DFT results

Zr3Bi in P4/mmm was studied in r²SCAN, where its E_f equals -0.2 eV atom⁻¹.
Within r2SCAN with HSE06 band edges, Mg on Ba's site in BaMg(CO3)2 in R-3 (remark: further charges may be stable) is found to have a transition level ε(0/1+) measured from the VBM of 1.42 eV and a transition level ε(0/1+) measured down from the CBM of 4.84 eV.
Within r²SCAN, Sc2Au in Pnma, No. 62 is found to have an intraband plasma frequency of 1.94 eV, a Fermi velocity vF (rms) of 2.48 ×10⁵ m/s, a λ × ρ0 of 36.3 ×10⁻¹⁶ Ω m², a plasma frequency along the direction where it is lowest of 1.49 eV, an ωp,max of 2.47 eV and a resistivity scaling figure of merit ρλ for the best axis of 26.7 ×10⁻¹⁶ Ω m².
LaPt2GeSb in P2_1/m, No. 11 was studied in r²SCAN, where its mean Bader atomic volume of lanthanum equals 21.9 Å³, its mean Bader atomic volume of platinum equals 23.1 Å³, its mean Bader atomic volume of germanium equals 16.1 Å³ and its mean Bader atomic volume of antimony equals 21.4 Å³.
BaZnBi3 in Pmn2_1, No. 31 was studied in r2SCAN+rVV10, where its mean Bader atomic volume of barium equals 28.9 Å³, its mean Bader atomic volume of zinc equals 19.9 Å³ and its mean Bader atomic volume of bismuth equals 37.4 Å³.
Within HSE06, olivine-type Ca2GeS4 is found to have a computed bandgap energy of 3.7 eV.
CaLa2PtO6 in P2_1/c, No. 14 was studied in r²SCAN, where its cV(298 K) equals 0.332 J/g·K.
Fe7Sn7F34 in C2/m, No. 12 was studied in r2SCAN+rVV10 (remark: not the ground state), where its magnetization M equals 0.7 μ_B/atom.
Within r2SCAN with spin–orbit coupling, ordered Mg0.8Cd0.2Te in P3m1, No. 156 is found to have a S_undoped(900 K) with DOS scattering of -988 μV/K.
Within r2SCAN+U, SrAgNiF6 in P2_1/c, No. 14 is found to have an E_above_hull of 90 meV atom⁻¹ and a density of 4.93 g cm⁻³.
Within r²SCAN, a Nb_W^{0} center (next to 6 Ge and 4 Si) in ordered NbWGe1.5Si2.5 in Pmm2, No. 25 (supercell of 24 atoms) is found to have a mean density of states in a window of roughly ±0.4 eV centred on EF of 0.253 states/eV per atom.
Within PBEsol, HfNb2Rh6Zn3 in Immm (remark: doubtful: the cell and its end members may not have kept one structure) is found to have a mixing energy relative to HfRh2Zn and NbRh2Zn in the Fm-3m structure of -4.560 meV atom⁻¹.